Simulation summary

Cs1 Ga1 Te2 (I4/mcm, #140)
functional: r2SCAN+rVV10
calculated minimum direct band gap: 1.68 eV

Au4 Cd1 Pd4 (I4/mmm, #139)
functional: r2SCAN
net spin moment: 0.00 μB/atom

Cu14 Se10 Tl5 (C2/m, #12)
functional: r2SCAN
mean atoms-in-molecules (AIM) charge on Tl: 0.57 e
mean atoms-in-molecules (AIM) charge on Cu: 0.33 e
mean atoms-in-molecules (AIM) charge on Se: -0.74 e

ordered Ge<sub>0.125</sub>Si<sub>0.875</sub>O<sub>2</sub> (P3<sub>1</sub>21, #152), Si 2p3/2 core level
functional: HSE06
E<sub>B</sub> referred to the valence-band maximum (VBM): 98.76 eV

C1 Ge1 Ta2 (R3m, #160)
functional: r2SCAN
distance between the nearest tantalum and carbon atoms: 2.19 Å
distance between the nearest tantalum and germanium atoms: 2.69 Å

Co5 Ir1 Ti6 (Immm, #71)
functional: r2SCAN
density of states at the Fermi energy including spin-orbit interaction: 0.61 per eV per atom
cohesive energy including spin-orbit coupling: 5.31 eV per atom

La2 Ni1 Rh2 Si3 (Amm2, #38)
functional: r2SCAN
DOS(E<sub>F</sub>): 0.45 per eV per atom

Br8 Cs1 Mn1 Pb2 (P-1, #2)
functional: r2SCAN+U+rVV10
Cs 5p orbital occupancy per atom: 6.0
barycentre of the filled part of the Cs 5p band referenced to the Fermi energy: -7.16 eV
Pb 6s orbital occupancy per atom: 2.0
barycentre of the filled part of the Pb 6s band referenced to the Fermi energy: -6.84 eV
Pb 6p orbital occupancy per atom: 1.4
Mn 3d orbital occupancy per atom: 5.2

O9 Se3 Sr2 Zn1 (P-1, #2)
functional: r2SCAN
B/G: 2.09
longitudinal wave velocity: 4.12 km/s
shear-wave speed c<sub>s</sub>: 2.22 km/s
average sound velocity: 2.48 km/s
θ<sub>Debye</sub>: 299 K
κ<sub>ph</sub>,min: 0.78 W m⁻¹ K⁻¹

elpasolite dipotassium sodium aluminum hexafluoride
functional: r2SCAN
Fröhlich α (electrons): 4.68
polaron binding energy E<sub>pol</sub> (electron): 219 meV
polaronic electron mass: 1.8 m₀
Fröhlich α (holes): 14.7
average energy of the polar longitudinal-optic modes: 44 meV

Bi2(SeO3)3 (P21/c), holes
functional: HSE06
remark: The holes are so heavy that they may hop rather than move in bands, which the calculation assumes
Seebeck coefficient α for a doping density of 1e+18/cm³ at 300 K: 700 μV K⁻¹
Seebeck coefficient α for a doping density of 1e+19/cm³ at 300 K: 501 μV K⁻¹
Seebeck coefficient α for a doping density of 1e+20/cm³ at 300 K: 303 μV K⁻¹
Seebeck coefficient α for a doping density of 1e+21/cm³ at 300 K: 104 μV K⁻¹

Br10 Pd1 Y6 (P-1, #2), holes
functional: HSE06 + SOC
maximum PF/τ at 300 K: 7.1 ×10¹⁰ W/(m K² s)
maximum PF/τ at 600 K: 12 ×10¹⁰ W/(m K² s)
maximum PF/τ at 900 K: 12 ×10¹⁰ W/(m K² s)